{"compound": "Cs₃SbTe₄", "space_group": "I-43m", "method": "r2SCAN+rVV10 shifted to the HSE06 gap", "long-wavelength index of refraction": 2.34, "clamped-ion dielectric permittivity ε(∞)": 5.47, "589 nm refractive index": 3.14, "optical absorption edge at 1 μm⁻¹ (direct transitions only) [eV]": 2.02, "calculated absorption onset energy minus bandgap [eV]": 0.48, "optical absorption edge at 10 μm⁻¹ (direct transitions only) [eV]": 2.22}
{"compound": "NiSeBr", "space_group": "C2/m", "method": "HLE16", "remark": "doubtful: the gap is so narrow that the bands may be inverted", "electron effective mass [m_0]": 0.81}
{"compound": "barium aluminum tantalate", "space_group": "Fm-3m", "method": "r²SCAN", "vib. free energy (50 K) [meV atom⁻¹]": 62, "vib. free energy (100 K) [meV atom⁻¹]": 60, "vib. free energy (200 K) [meV atom⁻¹]": 51, "vib. free energy (298 K) [meV atom⁻¹]": 34, "vib. free energy (600 K) [meV atom⁻¹]": -55, "vib. free energy (1000 K) [meV atom⁻¹]": -229}
{"compound": "silver tetrafluoroaurate", "space_group": "Fddd", "method": "r²SCAN", "elastic modulus c44 [GPa]": 11.2, "elastic modulus c55 [GPa]": 13.5, "elastic modulus c66 [GPa]": 10.1}